Computed values

compound, symmetry, theory, result
Cd3Se2Te, Immm, PET-OMAD-S (machine-learned potential), unit cell volume 287.0 Å³; number of atoms in the cell 12
Ca3IrSn3, "C2/m, no. 12", PET-MAD-S 1.6 (machine-learned potential), unit cell volume (Z = 4) 751.6 Å³; volume per atom 26.84 Å³
SrWO4, Cmc21, PET-OMAD-S (machine-learned potential), unit cell volume (Z = 4) 320.7 Å³
La4Pd2Zn2BC, "I4/mmm, no. 139", MACE-MPA-0 (machine-learned potential), unit cell volume 461.0 Å³; number of atoms in the cell 20